Simulation summary

Task: estimate the r2SCAN result for WC-type HfS.
Answer: magnetic moment per formula unit 0.00 μB

Task: estimate the r2SCAN result for Sn₂Ta₂O₇ [P2₁].
Answer: magnetic moment per formula unit 0.00 μB